Computed values

cubic Cu4PtY [F-43m, cubic] by DFT-PBE -> cell volume V (Z = 4) 355.6 Å³, volume per atom 14.82 Å³
rhombohedral PbZr2B [R-3m, rhombohedral] by PBEsol+SOC -> cell volume V (hexagonal axes) 231.8 Å³, number of atoms in the cell 12, volume per atom 19.32 Å³
tetragonal USbBi [P4/nmm, tetragonal] by PET-OMat-S (machine-learned potential) -> cell volume V 172.3 Å³, number of formula units Z 2
hexagonal VMoTe4 [P-6m2, hexagonal] by r2SCAN+rVV10 -> cell volume V 155.3 Å³, number of formula units Z 1
BaSrZrHfO6 [Pmmm] by DFT-r2SCAN -> cell volume V (10 atoms) 144.2 Å³
monoclinic Ce5Ge3C [Pm, monoclinic] by DFT-r2SCAN -> cell volume V (Z = 2) 432.5 Å³
trigonal As2Se3 [P-3m1, trigonal] by r2SCAN+D3(BJ) -> cell volume V (Z = 1) 116.2 Å³
monoclinic AlPO4 [C2, monoclinic] by DFT-r2SCAN -> cell volume V (36 atoms) 621.4 Å³